Simulation summary

Task: estimate the r2SCAN meta-GGA result for Sc$_5$GaSn$_3$ in P6$_3$/mcm.
Answer: density 5.46 g/cm³

Task: estimate the r2SCAN meta-GGA result for CsTaTeO$_6$ in P312.
Answer: density 5.414 g/cm³, mean distance to the nearest neighbour 2.072 Å, lattice constant a 5.316 Å, lattice constant c 6.734 Å and mean distance from the Ta site to its 6 nearest neighbours 1.998 Å

Task: estimate the r2SCAN meta-GGA result for amorphous Fe$_{0.7}$B$_{0.18}$Mo$_{0.12}$ (remark: a learned potential made the glass).
Answer: density 7.796 g/cm³, mean coordination 12.355, mean bond length 2.521 Å and formation energy 0.090 eV/atom

Q: What does DFT (PBEsol) give for Cr$_2$Co$_2$AlGa in Aem2 (superlattice with a 2 + 2 repeat)?
A: The density is 7.672 g/cm³, the mean distance to the nearest neighbour is 2.419 Å, the lattice constant a is 7.420 Å, the lattice constant b is 3.709 Å, the lattice constant c is 10.02 Å and the mean distance from Al to its 12 nearest neighbours is 2.575 Å.

Q: What does r2SCAN+rVV10 give for amorphous silicon aluminum oxynitride (Si$_{0.59}$Al$_{0.41}$O$_{0.735}$N$_{0.706}$) (remark: a learned potential made the glass)?
A: The density is 2.922 g/cm³, the Young's modulus is 170.925 GPa, the mean coordination of the cations is 4.069, the mean bond length is 1.757 Å and the formation energy is -2.052 eV/atom.

Q: What does r2SCAN+rVV10 give for amorphous indium gallium oxide (Ga/(In+Ga) = 0.35) (remark: a learned potential made the glass)?
A: The density is 6.398 g/cm³, the Young's modulus is 109.398 GPa, the mean coordination of the cations is 5.275, the mean bond length is 2.078 Å and the formation energy is -1.861 eV/atom.

Q: What does r2SCAN meta-GGA give for BaHf$_2$O$_5$ in C2/m?
A: The density is 8.35 g/cm³ and the cohesive energy is 7.29 eV/atom.

Task: estimate the DFT (PBEsol) result for Tl4SeS in R-3m.
Answer: density 8.502 g/cm³, mean distance to the nearest neighbour 2.945 Å, lattice constant a 4.234 Å, lattice constant c 70.09 Å and mean distance from the Tl site to its first shell of neighbours 3.202 Å